Q: What does r²SCAN give for Co3Ir5 in Cmmm (remark: metallic, and in good metals electrons carry most of the heat)?
A: The ratio of bulk modulus to shear modulus is 1.75, the longitudinal sound velocity is 5.25 km/s, the transverse sound velocity is 2.99 km/s, the mean sound speed is 3.32 km/s, the Θ_D is 419 K and the κ_min is 1.1 W m⁻¹ K⁻¹.

Task: estimate the r²SCAN result for Sc2TiRh3 in Cmmm (remark: metallic, and in good metals electrons carry most of the heat).
Answer: ratio of bulk modulus to shear modulus 5.99, longitudinal sound velocity 5.01 km/s, transverse sound velocity 1.85 km/s, mean sound speed 2.10 km/s, Θ_D 248 K and κ_min 0.76 W m⁻¹ K⁻¹

Q: What does r²SCAN give for Sm2MnGa6 in Fm-3m (remark: metallic, and in good metals electrons carry most of the heat)?
A: The ratio of bulk modulus to shear modulus is 1.69, the longitudinal sound velocity is 4.37 km/s, the transverse sound velocity is 2.51 km/s, the mean sound speed is 2.79 km/s, the Θ_D is 311 K and the κ_min is 0.73 W m⁻¹ K⁻¹.

Task: estimate the r²SCAN result for VPd9In2 in P4/mmm (remark: metallic, and in good metals electrons carry most of the heat).
Answer: ratio of bulk modulus to shear modulus 2.91, longitudinal sound velocity 4.66 km/s, transverse sound velocity 2.26 km/s, mean sound speed 2.54 km/s, Θ_D 304 K and κ_min 0.82 W m⁻¹ K⁻¹

Q: What does r²SCAN give for Rh5ZnIn4 in P4/mmm (remark: metallic, and in good metals electrons carry most of the heat)?
A: The ratio of bulk modulus to shear modulus is 2.43, the longitudinal sound velocity is 5.01 km/s, the transverse sound velocity is 2.58 km/s, the mean sound speed is 2.89 km/s, the Θ_D is 343 K and the κ_min is 0.90 W m⁻¹ K⁻¹.

Q: What does r²SCAN give for Eu2Ge in Pnma (remark: metallic, and in good metals electrons carry most of the heat)?
A: The ratio of bulk modulus to shear modulus is 2.05, the longitudinal sound velocity is 2.82 km/s, the transverse sound velocity is 1.53 km/s, the mean sound speed is 1.71 km/s, the Θ_D is 164 K and the κ_min is 0.34 W m⁻¹ K⁻¹.

Task: estimate the r²SCAN result for Sr2Ru2CP2 in C2/m (remark: metallic, and in good metals electrons carry most of the heat).
Answer: ratio of bulk modulus to shear modulus 1.85, longitudinal sound velocity 5.23 km/s, transverse sound velocity 2.93 km/s, mean sound speed 3.26 km/s, Θ_D 364 K and κ_min 0.87 W m⁻¹ K⁻¹

Q: What does r²SCAN give for BaAl4O7 in Pnma?
A: The ratio of bulk modulus to shear modulus is 1.11, the longitudinal sound velocity is 4.84 km/s, the transverse sound velocity is 3.10 km/s, the mean sound speed is 3.40 km/s, the Θ_D is 426 K and the κ_min is 1.1 W m⁻¹ K⁻¹.

Q: What does r²SCAN give for Ag3Sn in P-6m2 (remark: metallic, and in good metals electrons carry most of the heat)?
A: The ratio of bulk modulus to shear modulus is 6.50, the longitudinal sound velocity is 3.19 km/s, the transverse sound velocity is 1.14 km/s, the mean sound speed is 1.30 km/s, the Θ_D is 143 K and the κ_min is 0.42 W m⁻¹ K⁻¹.

Task: estimate the r²SCAN result for Sc4InBiN2 in P-6m2 (remark: metallic, and in good metals electrons carry most of the heat).
Answer: ratio of bulk modulus to shear modulus 1.67, longitudinal sound velocity 5.53 km/s, transverse sound velocity 3.19 km/s, mean sound speed 3.54 km/s, Θ_D 407 K and κ_min 0.99 W m⁻¹ K⁻¹

Q: What does r²SCAN give for La2ZnIn in Fm-3m (remark: metallic, and in good metals electrons carry most of the heat)?
A: The ratio of bulk modulus to shear modulus is 2.40, the longitudinal sound velocity is 3.41 km/s, the transverse sound velocity is 1.76 km/s, the mean sound speed is 1.97 km/s, the Θ_D is 191 K and the κ_min is 0.41 W m⁻¹ K⁻¹.

Q: What does r²SCAN give for MgPd4Pt in Cmmm (remark: metallic, and in good metals electrons carry most of the heat)?
A: The ratio of bulk modulus to shear modulus is 2.99, the longitudinal sound velocity is 4.56 km/s, the transverse sound velocity is 2.20 km/s, the mean sound speed is 2.47 km/s, the Θ_D is 298 K and the κ_min is 0.82 W m⁻¹ K⁻¹.

Task: estimate the r²SCAN result for Sr4Ti3IrO12 in P4/m.
Answer: ratio of bulk modulus to shear modulus 1.96, longitudinal sound velocity 7.21 km/s, transverse sound velocity 3.97 km/s, mean sound speed 4.43 km/s, Θ_D 576 K and κ_min 1.6 W m⁻¹ K⁻¹

Task: estimate the r²SCAN result for Ca3Al4Si2 in C2/m (remark: metallic, and in good metals electrons carry most of the heat).
Answer: ratio of bulk modulus to shear modulus 1.34, longitudinal sound velocity 6.82 km/s, transverse sound velocity 4.17 km/s, mean sound speed 4.61 km/s, Θ_D 480 K and κ_min 1.0 W m⁻¹ K⁻¹

Q: What does r²SCAN+U give for CaV(CO3)2 in R-3?
A: The ratio of bulk modulus to shear modulus is 2.36, the longitudinal sound velocity is 7.05 km/s, the transverse sound velocity is 3.66 km/s, the mean sound speed is 4.10 km/s, the Θ_D is 549 K and the κ_min is 1.6 W m⁻¹ K⁻¹.

Task: estimate the r²SCAN result for Sc4RhIn12 in Im-3m (remark: metallic, and in good metals electrons carry most of the heat).
Answer: ratio of bulk modulus to shear modulus 2.32, longitudinal sound velocity 3.99 km/s, transverse sound velocity 2.09 km/s, mean sound speed 2.34 km/s, Θ_D 246 K and κ_min 0.57 W m⁻¹ K⁻¹